First-principles data

rhombohedral BaIrF6 (14-50) surface (space group R-3), terminated by F (out of BaIrF2) over half a layer of F, half a layer of F, BaIrF (out of BaIrF2) and 2 F by DFT (r2SCAN) → filled surface states above valence top 0.26 eV, tensile surface stress averaged over directions 0.4 N/m